Computed values

Within SevenNet-0 (machine-learned potential), wurtzite zinc monosulfide (P6$_3$mc) (+0.8% uniaxial deformation along [0001]) is found to have a strain energy of 0.397 meV atom⁻¹ and a uniaxial normal stress (compression negative) of 0.783 GPa.

Within r²SCAN+rVV10, Cs$_2$KCl$_3$ (Cmcm) is found to have a density ρ of 3.32 g/cm3, an energy relative to competing phases of 39 meV atom⁻¹ and an E$_{coh}$ of 3.35 eV per atom.